DFT results

* tetragonal CaMnCl4 (I4_1/a, No. 88): r²SCAN+U+rVV10 largest atomic magnetic moment 4.38 μ_B, μ_0M_s 0.00 T, energy change from FM to the most stable non-FM ordering -3 meV per magnetic atom
* cubic Ca3MgPd (Pm-3m, No. 221): r2SCAN meta-GGA average volume per atom 34.5 A^3/atom
* tetragonal Sc2Au2Sn (P4/mbm, No. 127): r2SCAN meta-GGA width of the hyperbolic energy window 0.07 eV, CIELAB chroma 1, CIELAB L* 81, CIE a* 0.00, CIE 1976 colour parameter b* 1, lowest plasma energy ħω_p over all polarisations 2.73 eV
* hexagonal CaNi2Al3 (P6/mmm, No. 191): DFT (PBE) density 4.01 g/cm3, formation energy with respect to competing phases 66 meV per atom, E_coh 4.09 eV/atom, total DOS at the Fermi energy 0.69 per eV per atom
* cubic LiPrSn (F-43m, No. 216): r2SCAN meta-GGA (remark: 4f moments left out) net magnetic moment μ 0.00 μB per atom
* tetragonal TmPt4Al (I4/mmm, No. 139): r2SCAN meta-GGA average volume per atom 15.9 A^3/atom
* monoclinic NbRh2B2 (Cc, No. 9): r2SCAN meta-GGA density 9.41 g/cm3, formation energy with respect to competing phases -8 meV per atom, E_coh 6.55 eV/atom, total DOS at the Fermi energy 0.36 per eV per atom
* tetragonal NiPd (I4_1/amd, No. 141): DFT (PBEsol) density 10.85 g/cm3, average nearest-neighbor distance 2.594 Å, unit-cell edge length a 3.668 Å, unit-cell parameter c 7.510 Å, mean Pd-site bond distance (CN = 12) 2.615 Å
* LiBeF3 (Cc): r²SCAN+rVV10 average volume per atom 11.5 A^3/atom
* NaBa2LuSi2O8 (C2/c): a learned potential, at 300 K with vibrations, on a structure that the potential relaxed and DFT didn't volume at 300 K from a machine-learned potential including vibrational effects 14.58 A^3/atom
* LiScC (P4/nmm), (001) surface: r2SCAN meta-GGA surface energy per unit area 0.65 J m-2
* cubic Ba2FeH6 (Fm-3m, No. 225): r2SCAN meta-GGA calculated EP at the smallest direct gap 0.00 eV, calculated blueshift of the optical absorption onset from the electronic band gap 0.26 eV
* trigonal AuAg2Sn (P-3m1, No. 164): PBEsol+D3(BJ) E_f 0.02 eV/atom
* B2 CoAl: r2SCAN meta-GGA electron-phonon coupling parameter 0.056, mean free path le of conduction electrons at 300 K 86.05 nm
* orthorhombic GdIBrCl (Cmc2_1, No. 36): r²SCAN+rVV10 calculated bandgap 2.31 eV
* rhombohedral YI3 (R-3, No. 148): r2SCAN meta-GGA high-frequency dielectric constant 4.11
* CoNi14In7 (C2/m), double counting: fixed, kelvin: 600: PBEsol+DMFT at 600 K with a fixed double counting, paramagnetic gap in the paramagnetic DMFT spectral function 0.0 eV, effective mass enhancement from dynamical mean-field theory 2.1, Sommerfeld coefficient γ per formula unit from DMFT 123.4 mJ/(mol K²), largest PM-state long-lived site magnetic moment along one axis calculated with DMFT 1.1 μ_B, highest DMFT-calculated instantaneous local moment along the quantization axis 1.63 μ_B
* hexagonal SnO2 (P6_3mc, No. 186), 2D form, 5-layer: rev-vdW-DF2 cleaving energy 0.33 J m-2
* Ca2SbCl (I41/amd): r²SCAN+rVV10 E_f -1.79 eV/atom
* triclinic Tc13ZnSi21P (P-1, No. 2): r2SCAN meta-GGA density 6.70 g/cm3, formation energy with respect to competing phases 33 meV per atom, E_coh 5.65 eV/atom
* Y2O2(O2) (P-3m1): r²SCAN+rVV10 E_f -3.16 eV/atom
* monoclinic Y6Cu3I25 (Cm, No. 8), gap: HSE06, wavelength: 589, thickness: 500: r²SCAN+rVV10 with independent particles and HSE06's gap linear absorption coefficient at a wavelength of 589 nm 0.51 per μm, photovoltaic efficiency limit for an absorber thickness of 500 nm 15.5 %, ion-clamped dielectric constant within the independent-particle approximation (IPA) 4.58
* ScAl2N3 (I-4m2): DFT (PBEsol) lowest zone-centre optic mode frequency (negative when imaginary) 206.8 cm-1, ⟨ε∞⟩ 5.564, direction-averaged lattice contribution to the thermal conductivity at 300 K 90.47 W m-1 K-1, κ_lat ⊥ c at 300 K 112.3 W m-1 K-1, average κL at 300 K (isotopically pure) 90.54 W m-1 K-1, mean long-wavelength refractive index 2.359
* tetragonal Cr2AsO6 (P4_2/mnm, No. 136): r2SCAN meta-GGA average volume per atom 9.4 A^3/atom